Simulation summary

r²SCAN+SOC predicts that InAsS (space group P21/m) has a formation energy of -0.5 eV per atom.

r²SCAN+rVV10 gives monoclinic KCrGeSe3 (space group P2_1/m, monoclinic) a formation energy of -0.9 eV per atom.